DFT results

tetragonal Fe7Ga [I4/mmm, No. 139] by r2SCAN => perceptual lightness L* 77, CIE a* 0.00, b* (CIELAB color) 1, C* 1
triclinic MgMoO4·H2O [P-1, No. 2], O-site vacancy, Wyckoff position 2i (0.41, 0.03, 0.22), at the chemical potential limit that most favours the defect by r²SCAN with HSE06 band edges (remark: further charges may be stable) => defect formation energy E^f for a mid-gap Fermi level 1.42 eV